First-principles data

According to DFT-r2SCAN, SnMg2Y in P4/mmm, tetragonal has a n(Y 4d) per atom summed over filled states of 2.7, a mean energy of the filled yttrium 4d states measured from the Fermi level of -1.88 eV, a n(Sn 5s) per atom summed over filled states of 1.5, a mean energy of the filled tin 5s states measured from the Fermi level of -7.75 eV, a n(Sn 5p) per atom summed over filled states of 3.6 and a mean energy of the filled tin 5p states measured from the Fermi level of -2.61 eV.
According to r2SCAN shifted to the HSE06 gap, ordered KHg0.5Zn0.5F3 in Fm-3m, cubic has a direct absorption edge (α = 10 μm⁻¹) of 6.11 eV, a direct absorption coefficient at 589 nm of 0.00 per μm and a limiting efficiency of a 0.5-micrometre-thick solar cell based on the direct absorption spectrum of 0.0 %.
At the r2SCAN, against HSE06's band edges level, the point defect Al_{Se} in YNbO8Se2 in Cmce, orthorhombic shows a defect acceptor level above the valence band edge of 0.83 eV, an ionization energy of the deepest defect level, measured from the nearer band edge of 0.83 eV, a defect emission peak energy of 1.73 eV and a classical barrier for nonradiative carrier capture of 0.58 eV.
At the DFT-r2SCAN level, pyrite-type PbO2 in Pa-3, cubic shows a mean onsite force constant of the lead atoms of 261 N/m and a mean onsite force constant of the oxygen atoms of 158 N/m.
In the lab, ZnSe (F-43m) shows a density of 5.266 g/cm³ and a cohesive energy of 2.58 eV per atom (bulk 3D crystal). At the r2SCAN+rVV10 level, ZnSe in P4/nmm, tetragonal (NM calculation) shows a crystallographic density Dx of 5.38 g/cm^3 and an E_coh of 2.83 eV/atom.
At the DFT-r2SCAN level, the (0001) surface of Ba6Ga5O in R-3c (ending in O over Ga and, on the other side, ending in Ga over 3 Ba) shows a mean E_surf of 0.54 J m-2 and an average of the principal surface stresses (mean of both faces, tension positive) of -0.1 N/m.
According to r2SCAN+rVV10, the (110) face of Mn4CrNb5 in P4/mmm, tetragonal (film thickness 8.6 Å) has a DOS within ~0.2 eV of EF of 0.587 states/eV per atom, a near-EF spin polarization of -36.29 % and a maximum local spin moment of 3.157 μB.
When Mg2SnO4 (spinel, Fd-3m) is measured, the density is 4.864 g/cm³ (X-ray density). According to DFT-HSE06, Mg2SnO4 in Cmc21 has a crystallographic density Dx of 5.149 g/cm^3, a mean distance to the closest neighbouring atom of 2.050 Å, an a-axis length of 3.001 Å, a lattice constant b of 9.906 Å, a cell length c of 10.04 Å and a mean distance d_avg of the 6 nearest atoms from the Sn site of 2.073 Å.
At the DFT-r2SCAN level, SnTiHfO6 in P42nm, tetragonal shows a bulk-to-shear modulus ratio of 2.07, a P-wave velocity VP of 7.24 km s⁻¹, a vt of 3.92 km s⁻¹, a Debye sound velocity vD of 4.37 km s⁻¹, a ΘD of 574 K and a κ_min of 1.6 W m-1 K-1.
According to r2SCAN with HSE06 band edges, a Lu3Ru/amorphous SiO2 gate stack (remark: a learned potential made the glass; doubtful) has a Schottky barrier to the valence band of 5.935 eV.
At the r2SCAN+D3(BJ) level, WVS4 in Amm2, orthorhombic (in the NbWS4 lattice) shows a magnetic moment of 0.16 μB per atom.
At the DFT-r2SCAN level, AlZnBS4 in I-4, tetragonal (remark: signs depend on the cell's orientation) shows a frequency-doubling coefficient d14 of -7.87 pm/V and a frequency-doubling coefficient d31 of -0.48 pm/V.